First-principles data

HSE predicts that Pb3CdSnTe5 (R-3m, No. 166) (R3m configuration, 14% heteroatomic pairs) (remark: doubtful: it includes the strain energy of another functional's geometry) has an energy relative to the R3m ordering with 29% unlike pairs of -3.503 meV/atom.